Computed values

1. LuPt2B (P6222): r2SCAN shear modulus 56 GPa, Young's modulus 153 GPa
2. Ge2SiO6 (Pmc2_1): r2SCAN+rVV10 shear modulus 46.8 GPa, Young's modulus 118 GPa
3. PbSb2S4 (R-3m): r2SCAN+rVV10 volume 24.8 Å³/atom
4. Cd2SbI (I-42d): r2SCAN+rVV10 volume 37.1 Å³/atom
5. Ge2Te (P-3m1): r2SCAN+D4 formation energy 0.05 eV/atom
6. MgCaGe (P4/nmm): a fit to the RPA's screening (on r2SCAN's bands) inverse range of the screening 1.16 Å⁻¹
7. In2Cd2Mg4Te (I4/mmm): PBE net magnetic moment 0.00 μB/atom
8. MoSeTe (P2_1/m), two-dimensional structure, 1 layer: PBE+D3(BJ) cleavage energy 0.26 J/m2
9. rock-salt ZrC (Fm-3m), at 2 GPa: r2SCAN electron-phonon coupling constant λ 0.187, electrons' mean free path at 300 K 21.95 nm
10. PdF4 (Fdd2): r2SCAN shear modulus 21.3 GPa, Young's modulus 54 GPa
11. V2C (P-3m1): r2SCAN formation energy -0.56 eV/atom; vs experiment: V2C (phase not stated): formation enthalpy -147.28 kJ/mol (298 K)
12. MgZn2O3 (I4/mmm): LDA hole mass (harmonic mean over directions) 0.807 m_e
13. NiRhAl2 (P4/mmm), on the lattice of TiRhAl2: r2SCAN calculated band gap 0.00 eV
14. VInNAs (P3m1): PBEsol (remark: doubtful) formation energy -0.21 eV/atom
15. AlB2-type ZrB2: r2SCAN resistivity times mean free path, ρλ (along c) 24.57 10⁻¹⁶ Ω m²
16. ZrRb2F6 (P-3m1): r2SCAN+rVV10 net magnetic moment 0.00 μB/atom